DFT results

formula & symmetry & method & result \\
\hline
InNiRbCl6 & P312 & r²SCAN+U+rVV10 & m(Ni) 1.69 Bohr magnetons; m(Cl) 0.04 Bohr magnetons \\
La4Mg3Co & P4/mmm & r2SCAN & m(Co) 1.66 Bohr magnetons \\
PuMnCsS3 & Cmcm & r²SCAN+rVV10 & m(Mn) 4.04 Bohr magnetons; m(Pu) -4.60 Bohr magnetons \\
Sr3Ce2UN6 & C2/m & r2SCAN & m(Ce) 0.47 Bohr magnetons; m(U) -0.90 Bohr magnetons \\
Co6Y12Sr & Im-3 & r2SCAN & m(Y) -0.11 Bohr magnetons; m(Sr) 0.14 Bohr magnetons; m(Co) 0.93 Bohr magnetons \\
InCo4Zr & F-43m & r2SCAN & m(Zr) -0.36 Bohr magnetons; m(Co) 1.86 Bohr magnetons \\
Ba5Cu2Ga & I4/mcm & r2SCAN & m(Ga) -0.08 Bohr magnetons \\
CeYO2Se & Cm & r2SCAN & m(Ce) 0.93 Bohr magnetons \\
YbSe4Br6 & P-1 & r²SCAN+rVV10 & m(Yb) 0.63 Bohr magnetons \\
Co9LaSi4 & I4/mcm & r2SCAN & m(La) -0.08 Bohr magnetons; m(Si) -0.05 Bohr magnetons \\
Ni2CoTi3 & P-3m1 & r2SCAN & m(Co) -1.48 Bohr magnetons \\
Co2CrScSb2 & Pmn2_1 & r2SCAN & m(Sc) 0.07 Bohr magnetons; m(Cr) 2.93 Bohr magnetons \\
Am2(C2O4)3·6H2O & P-1 & r²SCAN+rVV10 & m(Am) 5.51 Bohr magnetons \\
CrRb2Br2Cl2 & Cmce & r²SCAN+U+rVV10 & m(Cr) 3.47 Bohr magnetons \\
ZrNp2Tl3S6 & C2/m & r²SCAN+rVV10 & m(Np) 3.65 Bohr magnetons; m(Zr) 0.36 Bohr magnetons \\
Mo2V13 & P-1 & r2SCAN & m(Mo) -0.05 Bohr magnetons \\
ZnAuYLa & P4mm & r2SCAN & m(La) 0.10 Bohr magnetons \\
CaSr5 & Pmmn & r2SCAN & m(Ca) 0.06 Bohr magnetons \\
CaCo2AsP & I4mm & r2SCAN & m(Co) 0.77 Bohr magnetons \\
Ti2AlSi2 & P4/mbm & r2SCAN & m(Ti) 0.33 Bohr magnetons \\
GaMn2CeO6 & R3 & r²SCAN+U & m(Ce) 0.81 Bohr magnetons \\
UHg2TlF6 & Fm-3m & r²SCAN+U & m(U) 0.88 Bohr magnetons \\
VCuCsCl6 & C2 & r²SCAN+U+rVV10 & m(Cu) -0.57 Bohr magnetons; m(V) 1.72 Bohr magnetons \\
TlAgBa4I2 & P2/m & r²SCAN+rVV10 & m(Ag) 0.05 Bohr magnetons \\